ordered Hf0.5Zr0.5O2 (Pc), substitutional Ga impurity at the Hf site neighboring a substitutional Si impurity at the Hf site, an ordered alloy | HSE (remark: some electrons of Ga_Hf–Si_Hf(-3) may be the host's own) | net spin moment (charge -3) 0 μB